Simulation summary

* NiPt2Co (space group P2/m), -1.2% biaxial strain in the (001) plane: EAM (force field) min. optical phonon freq. at Γ (imag. as negative) 68.15 1/cm
* SnGaYAl (space group Pmmm): MACE-MPA-0 (machine-learned potential) min. optical phonon freq. at Γ (imag. as negative) 50.38 1/cm
* GaYCl6 (space group Fm-3m): SevenNet-0 (machine-learned potential) min. optical phonon freq. at Γ (imag. as negative) -42.04 1/cm
* NaKRbAs (space group P63mc): BLYP min. optical phonon freq. at Γ (imag. as negative) 39.44 1/cm